Cu6SnWSe8 (F-43m), at T = 300 K by DFT (r2SCAN) -> lattice thermal conductivity 5.8 W/(m K), isotopically pure lattice thermal conductivity 5.8 W/(m K), lattice thermal conductivity in 100 nm grains 2.2 W/(m K), lattice thermal diffusivity 3.3 mm²/s, isochoric heat capacity 1.75 MJ/(m³ K), heat capacity weighted anharmonic linewidth percent of frequency 2.4